Calculations on Mg2PtAl [P63/mmc] with r2SCAN yield an E_f of -0.8 eV/atom.
Calculations on K3AgU2S6 [C2/m] with r2SCAN+rVV10 yield an E_f of -1.5 eV/atom.